Simulation summary

r²SCAN predicts that TaRh2B2 (space group Cc) has a net moment per formula unit of 0.00 μB.

r²SCAN gives LaCoBeSi2 (space group I-4m2) a net moment per formula unit of 0.00 μB.

r²SCAN predicts that Ca2VO4 (space group Fd-3m) (remark: other calculations of this phase find no net moment) has a net moment per formula unit of 1.00 μB.

r²SCAN predicts that V4WMn3 (space group P4/mmm) has a net moment per formula unit of 0.00 μB.

r²SCAN gives CaIr2Si2 (space group I4/mmm) a net moment per formula unit of 0.00 μB.

r2SCANh gives wurtz-kesterite Ag2ZnSiS4 a net moment per formula unit of 0.00 μB.

r²SCAN predicts that VAsO4 (space group P213) has a net moment per formula unit of 0.00 μB.

r2SCAN+rVV10 predicts that Nd3AlBr3 (space group Pm-3m) (remark: 4f moments left out) has a net moment per formula unit of 0.00 μB.

EV93 predicts that Fe2Pt (space group I41/amd) has a net moment per formula unit of 5.95 μB.

r²SCAN gives Li4NiSn4O12 (space group C2/m) a net moment per formula unit of 0.00 μB.

r²SCAN gives UOsIrBe2 (space group P4/nmm) a net moment per formula unit of 1.66 μB.

r²SCAN predicts that Nb3Fe3Al2 (space group C2/c) (remark: the magnetic order is undecided) has a net moment per formula unit of 0.00 μB.

r2SCAN+rVV10 gives Sn2(SO4)F2 (space group C2/c) a net moment per formula unit of 0.00 μB.

r²SCAN predicts that V2O5 (space group P4/n) has a net moment per formula unit of 0.00 μB.

r²SCAN gives Cs2CoCl5F (space group I4mm) (remark: another spin order may be lower) a net moment per formula unit of 1.00 μB.

r2SCAN+rVV10 gives RhF4 (space group P21/c) a net moment per formula unit of 0.00 μB.

PBEsol gives PdNi2 (space group C2/m) (remark: another spin order may be lower) a net moment per formula unit of 1.69 μB.

r²SCAN gives CdSc2O4 (space group Fd-3m) a net moment per formula unit of 0.00 μB.

r²SCAN predicts that CsTl3Zn2B4O10 (space group P-1) has a net moment per formula unit of 0.00 μB.

r²SCAN predicts that MoCo3 (space group R-3m) (remark: other calculations of this phase find no net moment) has a net moment per formula unit of 1.56 μB.

r²SCAN predicts that NiBe3 (space group Fm-3m) has a net moment per formula unit of 0.00 μB.

B3LYP predicts that Nb6As5S4 (space group P-62m) has a net moment per formula unit of 0.00 μB.

HSE06 gives KLiVF6 (space group P312) (remark: another spin order may be lower) a net moment per formula unit of 1.00 μB.

r²SCAN gives La3N4H3 (space group Fm-3m) a net moment per formula unit of 0.00 μB.

r2SCAN+U predicts that cubic SrVO3 (space group Pm-3m) has a net moment per formula unit of 1.0 μB.

HSE06 predicts that NbCuAu7In (space group Cm) (remark: the magnetic order is undecided) has a net moment per formula unit of 0.00 μB.

LDA gives Ba2NiTeO6 (space group Fm-3m) (remark: not the ground state) a net moment per formula unit of 2.00 μB.

optB88-vdW predicts that Ir5Co (space group P4/mmm) has a net moment per formula unit of 0.00 μB.

r²SCAN gives CaMnO(AsO4) (space group C2/c) a net moment per formula unit of 0.00 μB.

WC predicts that Cs2MnSe2 (space group Ibam) (remark: other calculations of this phase find no net moment) has a net moment per formula unit of 5.0 μB.

r²SCAN gives Nb3Ge2 (space group P4/mbm) a net moment per formula unit of 0.00 μB.

optB86b-vdW gives RbCa(OH)3 (space group R3) a net moment per formula unit of 0.00 μB.